Calculated properties

Formula & Symmetry & Case & measured & Method & Remark & Theoretical band gap [eV] \\
\hline
SrCa(OH)2Br2 & P3m1 & - & - & HSE06 & - & 5.73 \\
WMo$_{2}$O$_{8}$ & P$\bar{3}$m1 & +3% biaxial strain parallel to (001), zero out-of-plane strain & - & LDA & - & 0.00 \\
BaSr$_{2}$GaO$_{4}$F & I4/mcm & - & - & HSE06 & - & 5.74 \\
C$_{16}$H$_{6}$N$_{4}$O$_{4}$ & P2$_{1}$ & under 6 GPa & - & HSE06+D3(BJ) & doubtful: the cell isn't fully relaxed & 1.70 \\
BaScLiSSe$_{2}$ & Cmcm & (100)-plane biaxial strain: +1% & - & HISS & - & 2.51 \\
K$_{3}$TeF & Pm$\bar{3}$m & - & - & HSE06 & - & 3.37 \\
Cu$_{3}$SF$_{2}$ & Imm2 & - & - & r²SCAN & - & 0.00 \\
LiLuHf$_{3}$Si$_{4}$O$_{16}$ & P1 & - & - & PBE0 & - & 7.50 \\
TiSSe & Pnma & at the lattice parameters of ZrSSe & - & evGW@r2SCAN & - & 1.52 \\
Al$_{2}$CTe & Pna2$_{1}$ & - & - & HSEsol & - & 2.18 \\
Mn$_{4}$PAs$_{3}$ & Pm & under uniaxial strain of +2.4% in the [001] direction & - & PBEsol+DMFT & - & 0.00 \\
Hf$_{3}$N$_{2}$ & R3m & - & - & HSE06 & - & 0.00 \\
Ba$_{3}$Bi$_{2}$O$_{7}$ & I4/mmm & +3% biaxial strain parallel to (001), zero out-of-plane strain & - & r²SCAN & - & 0.00 \\
CrAl$_{3}$ & I4/mmm & - & - & HSE06 & not the ground state & 0.00 \\
TlPuO$_{3}$(SeO$_{3}$) & P1 & - & - & HSE06 & - & 2.48 \\
chalcopyrite CuBSe$_{2}$ & - & -4.5% biaxial strain parallel to (001), zero out-of-plane strain & - & PBEsol & - & 1.50 \\
Y$_{3}$Ni$_{4}$Ge$_{4}$ & Immm & - & - & HSE06 & - & 0.00 \\
C$_{4}$H$_{5}$N$_{3}$O$_{4}$S & P2$_{1}$/c & - & - & r2SCAN+rVV10 & - & 3.14 \\
MnZn$_{3}$Te$_{4}$ & R3m & parallel spins & - & TPSSh & - & 1.52 \\
Rb$_{3}$LiPu$_{2}$S$_{6}$ & C2/m & - & - & HSE06 & - & 1.65 \\
Ga$_{4}$B$_{3}$As$_{7}$ & R3m & (0001)-plane biaxial strain: +2% & - & HSE06 & - & 0.87 \\
BaPdV2O8 & P-3 & - & - & HSE06 & - & 3.34 \\
GaSb & - & geometry optimized at the r²SCAN+rVV10 level & band gap = 0.73 eV (zinc blende, 300 K, direct) & G₀W₀@r2SCAN & - & 0.92 \\
Ti$_{2}$Pt$_{2}$PbSn & P$\bar{4}$m2 & - & - & HSE06 & - & 1.20 \\
Sr2AlNbO6 & I4/m & +2.4% uniaxial strain along [110], other dimensions held & - & HSE06 & - & 4.45 \\
RbLiZnO$_{2}$ & P3m1 & at the lattice parameters of KLiZnO$_{2}$ & - & r²SCAN & - & 2.67 \\
NbTe2I2 & C2/m & - & - & HSE06 & - & 0.76 \\
CsErVBr$_{6}$ & P312 & - & - & HSE06 & 4f levels left out & 4.18 \\
CsIF$_{6}$ & R$\bar{3}$ & +2% biaxial strain parallel to (10$\bar{1}$0), zero out-of-plane strain & - & evGW0@r2SCAN & - & 7.47 \\
AgCuScSe$_{3}$ & Cmcm & - & - & r2SCAN+rVV10 & - & 0.00 \\
cementite-type Cr$_{3}$C (010) surface & - & t$_{film}$ = 6.6 Å & - & PBEsol & - & 0.00 \\
V$_{2}$W$_{4}$Mo & P1 & - & - & r²SCAN & - & 0.00 \\